Within r2SCAN, As3 In1 O9 in No. 9 (remark: signs depend on the cell's orientation) is found to have a piezo coefficient d11 of -0.2 pC/N, a piezo coefficient d12 of -0.6 pC/N, a piezo coefficient d13 of -1.9 pC/N, a piezo coefficient d15 of -1.9 pC/N, a piezo coefficient d24 of 8.0 pC/N and a piezo coefficient d26 of 0.6 pC/N. Within r2SCAN, Bi3 O9 Sb1 Ti1 in No. 4 (remark: signs depend on the cell's orientation) is found to have a piezo coefficient d34 of -8.1 pC/N and a piezo coefficient d36 of 2.7 pC/N. Ag1 Cu1 Ga2 O4 in No. 187 was studied in r2SCAN (remark: signs depend on the cell's orientation), where its piezo coefficient d22 equals 0.1 pC/N. La2NTeF in I-4m2 was studied in r2SCAN (remark: signs depend on the cell's orientation), where its piezo coefficient d15 equals 34.1 pC/N and its piezo coefficient d31 equals -1.3 pC/N. Within r2SCAN+U and HSE06, Co1 F6 Mn1 Ni1 in No. 102 (remark: signs depend on the cell's orientation) is found to have a piezo coefficient d15 of -0.4 pC/N, a piezo coefficient d31 of -0.1 pC/N and a piezo coefficient d33 of 0.1 pC/N. Al3 In1 N4 in No. 8 was studied in r2SCAN (remark: signs depend on the cell's orientation), where its piezo coefficient d11 equals 1.5 pC/N, its piezo coefficient d12 equals -1.2 pC/N, its piezo coefficient d13 equals -0.3 pC/N, its piezo coefficient d15 equals 7.0 pC/N, its piezo coefficient d24 equals -4.7 pC/N and its piezo coefficient d26 equals -2.2 pC/N. Within r2SCAN, Sr6Nb2O11 in P1 (remark: signs depend on the cell's orientation) is found to have a piezo coefficient d31 of -0.2 pC/N, a piezo coefficient d32 of 0.3 pC/N, a piezo coefficient d33 of -0.2 pC/N, a piezo coefficient d34 of 0.3 pC/N, a piezo coefficient d35 of 0.9 pC/N and a piezo coefficient d36 of -0.6 pC/N. B1 Cr1 F6 In1 in No. 1 was studied in r2SCAN+U and HSE06 (remark: signs depend on the cell's orientation), where its piezo coefficient d11 equals -21.3 pC/N, its piezo coefficient d12 equals 4.6 pC/N, its piezo coefficient d13 equals 31.6 pC/N, its piezo coefficient d14 equals 1.6 pC/N, its piezo coefficient d15 equals -21.8 pC/N and its piezo coefficient d16 equals 12.9 pC/N. Within r2SCAN+rVV10 and r2SCAN, Cs1 S4 Si1 Tb1 in No. 19 (remark: signs depend on the cell's orientation) is found to have a piezo coefficient d14 of 0.0 pC/N, a piezo coefficient d25 of 2.6 pC/N and a piezo coefficient d36 of -2.1 pC/N. Within r2SCAN, La1 Nb1 O6 Ti1 in No. 5 (remark: signs depend on the cell's orientation) is found to have a piezo coefficient d14 of 0.6 pC/N, a piezo coefficient d16 of 0.6 pC/N, a piezo coefficient d21 of 0.3 pC/N, a piezo coefficient d22 of 0.2 pC/N, a piezo coefficient d23 of -0.2 pC/N and a piezo coefficient d25 of 0.7 pC/N. CaAl12O19 in P63mc was studied in r2SCAN (remark: signs depend on the cell's orientation), where its piezo coefficient d15 equals -2.8 pC/N, its piezo coefficient d31 equals -0.7 pC/N and its piezo coefficient d33 equals 3.5 pC/N. Ag2 Ba1 Ge1 S1 Se3 in No. 1 was studied in r2SCAN+rVV10 and r2SCAN (remark: signs depend on the cell's orientation), where its piezo coefficient d31 equals 3.0 pC/N, its piezo coefficient d32 equals -3.4 pC/N, its piezo coefficient d33 equals -1.1 pC/N, its piezo coefficient d34 equals -0.7 pC/N, its piezo coefficient d35 equals 3.4 pC/N and its piezo coefficient d36 equals 1.5 pC/N. Al1 Ba1 N7 O2 Si5 in No. 1 was studied in r2SCAN (remark: signs depend on the cell's orientation), where its piezo coefficient d21 equals -1.0 pC/N, its piezo coefficient d22 equals 2.9 pC/N, its piezo coefficient d23 equals -1.9 pC/N, its piezo coefficient d24 equals 6.6 pC/N, its piezo coefficient d25 equals -3.5 pC/N and its piezo coefficient d26 equals 0.3 pC/N. Mg1 Te2 Zn1 in No. 8 was studied in r2SCAN+rVV10 and r2SCAN (remark: signs depend on the cell's orientation), where its piezo coefficient d11 equals 0.2 pC/N, its piezo coefficient d12 equals 0.6 pC/N, its piezo coefficient d13 equals -0.3 pC/N, its piezo coefficient d15 equals -4.8 pC/N, its piezo coefficient d24 equals 3.1 pC/N and its piezo coefficient d26 equals 4.4 pC/N. Within r2SCAN+rVV10 and r2SCAN, Cu1 La3 Se7 Si1 in No. 173 (remark: signs depend on the cell's orientation) is found to have a piezo coefficient d14 of -1.2 pC/N, a piezo coefficient d15 of -6.6 pC/N, a piezo coefficient d31 of -6.1 pC/N and a piezo coefficient d33 of 10.5 pC/N. Within r2SCAN+U and HSE06, Y3FeO6 in Cmc21 (remark: signs depend on the cell's orientation) is found to have a piezo coefficient d15 of 4.7 pC/N, a piezo coefficient d24 of 3.4 pC/N, a piezo coefficient d31 of -0.2 pC/N, a piezo coefficient d32 of -0.9 pC/N and a piezo coefficient d33 of 1.0 pC/N.